First-principles data

Mn₂InW₃Se₈ [Cm] was studied in r2SCAN, where its shear modulus equals 31 GPa and its Young's modulus equals 82 GPa.

Within WC, AuAsO₄ [I4̄] (remark: doubtful: it includes the strain energy of another functional's geometry) is found to have a formation energy of -0.60 eV per atom.

La₄PTe₃ [I4/mmm] was studied in r2SCAN+rVV10, where its interband ε2 (3 eV) equals 3.9 and its interband ε2 (5 eV) equals 8.1.

ZnSiSbAs [I2₁2₁2₁] was studied in PBEsol, where its mean electron effective mass equals 0.05 electron masses.

YHfP₂ [R3̄m] was studied in r2SCAN, where its unscreened plasma energy of free electrons equals 5.26 eV, its least unscreened plasma energy over polarisations equals 5.14 eV, its lowest plasmon equals 18.08 eV, its sunlight absorbed by an opaque piece equals 53 %, its daylight through a 10 nm film equals 48 % and its width of hyperbolic range equals 0.00 eV.

Within r2SCAN+rVV10 with HSE06 band edges, a film of tetragonal BPO₄(100) on cubic AgCl(110) is found to have a valence offset (film less substrate) of -5.52 eV and a conduction offset (film less substrate) of 1.76 eV.

The 119Sn Mössbauer spectrum of Ca₂Zn₃Sn [Fmmm] was studied in r2SCAN, where its isomer shift against CaSnO3 or SnO2 (Sn) equals 1.87 mm/s, its quadrupole splitting (Sn) equals -0.52 mm/s, its field gradient Vzz (Sn) equals 6.21 ×10²¹ V/m² and its field gradient's asymmetry (Sn) equals 0.07.

HfSn₄O₁₀ [Cmmm] was studied in r2SCAN, where its formation energy equals -2.25 eV per atom.

Within r2SCAN+rVV10, Ta₂Te₃ [C2/m] is found to have a vibrational free energy (50 K) of 23 meV/atom, a vibrational free energy (100 K) of 17 meV/atom, a vibrational free energy (200 K) of -8 meV/atom, a vibrational free energy (298 K) of -44 meV/atom, a vibrational free energy (600 K) of -199 meV/atom and a vibrational free energy (1000 K) of -464 meV/atom.

Within r2SCAN+rVV10, amorphous Ta87Al13 oxide (remark: a learned potential made the glass) is found to have a density of 7.095 g/cm³, a Young's modulus of 88.295 GPa, a mean coordination of the cations of 5.372, a mean bond length of 1.937 Å and a formation energy of -3.033 eV/atom.

RbVO(SO₄)₂ [P2₁2₁2₁] was studied in r2SCAN + SOC, where its valence spin splitting equals 0.00 meV and its conduction spin splitting equals 0.00 meV.

Within r2SCAN+U shifted to the HSE06 gap, CaMn(SeO₄)₂ [R3̄] is found to have a refractive index at 589 nm (across c) of 1.86 and a refractive index at 589 nm (along c) of 1.82.

tetragonal TiAl(110) on top of orthorhombic Sr₂Ta₂O₇(010) was studied in r2SCAN+rVV10, where its shortest distance across equals 1.97 Å and its interface dipole equals 1.02 eV.

Cs₃LaTe₂O₉ [P6₃/mmc] was studied in r2SCAN, where its energy above hull equals 0.0 meV/atom, its cohesive energy equals 4.33 eV/atom, its density equals 5.98 g/cm³ and its formation energy with spin-orbit coupling equals -1.911 eV/atom.

Within r2SCAN+rVV10, SrZn [R3̄m] is found to have an exfoliation energy of 36.4 meV/Å², an exfoliation energy of 158 meV/atom, a layer states at Fermi level of 0.55 per eV per atom, a layer work function of 2.68 eV and a layer thickness between outermost nuclei of 3.96 Å.

Ti5MnFe4 [P4/mmm] was studied in r2SCAN, where its permittivity at 633 nm (ε1) equals 18 and its permittivity at 633 nm (ε2) equals 36.